{"formula": "L21 AlCo2Mn", "xc": "optB88-vdW", "magnetic moment [μB/formula unit]": 4.00}
{"formula": "Mg3Li", "sg": "No. 225", "xc": "DFT-PBEsol", "magnetic moment [μB per formula unit]": 0.00}
{"formula": "MnFeO4H2", "sg": "No. 43", "xc": "r2SCAN+U", "magnetic moment [μB per formula unit]": 0.00}
{"formula": "TiMn2", "sg": "P63/mmc", "xc": "optB88-vdW", "total magnetic moment [μB/formula unit]": 0.00}
{"formula": "Sn2Rh3Mn3", "sg": "No. 99", "xc": "DFT-PBE", "remark": "another spin order may be lower", "magnetic moment [μB per formula unit]": 9.66}
{"formula": "AgCr2K3As4", "sg": "No. 12", "xc": "DFT (r2SCAN)", "magnetic moment [μB per formula unit]": 0.00}
{"formula": "CuBi2Br3", "sg": "No. 12", "xc": "vdW-DF-cx", "net magnetic moment [μB/formula unit]": 0.00}
{"formula": "SO2", "sg": "No. 41", "xc": "r2SCAN+rVV10", "magnetic moment [μB per formula unit]": 0.00}